Simulation summary

r2SCAN and r2SCAN+rVV10 predicts that Ge2SeS (R3m) has a highest linear electro-optical (Pockels) coefficient of 8.77 pm/V, a maximum n³r of 161 pm/V and a largest n³r divided by the dielectric constant along the field of 21.9 pm/V.
DFT (r2SCAN) gives Zn3GaRhO6 (R3m) a highest linear electro-optical (Pockels) coefficient of 0.75 pm/V, a maximum n³r of 8.41 pm/V and a largest n³r divided by the dielectric constant along the field of 0.84 pm/V.
DFT (r2SCAN) predicts that Sn2Pt2NbY (Pmn2_1) has a highest linear electro-optical (Pockels) coefficient of 0.48 pm/V, a maximum n³r of 37.4 pm/V and a largest n³r divided by the dielectric constant along the field of 1.68 pm/V.
r2SCAN and r2SCAN+rVV10 predicts that Ga2ZnTe2S2 (P1) has a highest linear electro-optical (Pockels) coefficient of 6.80 pm/V, a maximum n³r of 150 pm/V and a largest n³r divided by the dielectric constant along the field of 14.0 pm/V.
DFT (r2SCAN) predicts that chalcopyrite MgGeP2 has a highest linear electro-optical (Pockels) coefficient of 3.54 pm/V, a maximum n³r of 86.1 pm/V and a largest n³r divided by the dielectric constant along the field of 8.12 pm/V.
DFT (r2SCAN) gives RhSi3P3 (P2_1) a highest linear electro-optical (Pockels) coefficient of 0.94 pm/V, a maximum n³r of 53.7 pm/V and a largest n³r divided by the dielectric constant along the field of 2.98 pm/V.